Computed values

r²SCAN+U+rVV10 predicts that tetragonal cesium rubidium manganese bromide Cs₂RbMn₂Br₇ (space group I4/mmm) has a spacing between the uppermost valence band and the next one of like spin of 0.00 eV.
DFT-r2SCAN gives triclinic Na₂Cu₂Si₄O₁₁ (space group P1̄) (temperature: 300 K) a frequency ω at which the normalized cumulative κ_L of 100 nm grains reaches 50% of 79 cm-1 and a frequency ω at which the normalized cumulative κ_L of 100 nm grains reaches 90% of 326 cm-1.
MACE-MPA-0 (machine-learned potential) gives cubic intermetallic MgTaRuIr (space group F4̄3m) a lowest Γ-point phonon frequency excluding acoustic modes (imaginary reported as negative) of 144.5 cm-1.
DFT-PBEsol gives the (11-20) surface of CuInO3 (space group R3m) (8.5 Å film) (remark: doubtful: the cells may differ in a second way, such as a distortion that only some of them made, so their differences needn't come from the stated change) a conduction band minimum below the vacuum level of 5.7 eV.